Simulation summary

ScHfRh₂ (No. 139) was studied in DFT (r2SCAN), where its volume of the unit cell equals 135.2 Å³, its number of formula units Z equals 2 and its volume per atom equals 16.90 Å³. Within DFT (r2SCAN), MgSnF₆ (No. 148) is found to have a unit cell volume (hexagonal axes) of 321.1 Å³ and a number of atoms in the cell of 24. Within DFT (r2SCAN), Ca₂Mg₃Ag₉ (No. 21) is found to have a unit cell volume of 560.0 Å³, a number of atoms in the cell of 28 and a volume per atom of 20.00 Å³. Within DFT (r2SCAN), Zn₃Si₂S₇ (No. 1) is found to have a unit-cell volume (12 atoms) of 247.6 Å³. ordered Sn₀.₅Ge₀.₅Te (No. 227) was studied in r²SCAN+rVV10, where its volume of the conventional unit cell equals 1849 Å³ and its number of atoms in the cell equals 64. Within DFT (r2SCAN), L10 VIr (No. 123) is found to have a unit-cell volume (Z = 1) of 27.46 Å³. KAsSe₂ (No. 9) was studied in optB88-vdW, where its unit cell volume (32 atoms) equals 985.0 Å³. Ca₂Ag₂SiO₅ (No. 2) was studied in DFT (r2SCAN), where its volume of the conventional unit cell equals 557.2 Å³ and its number of formula units Z equals 4.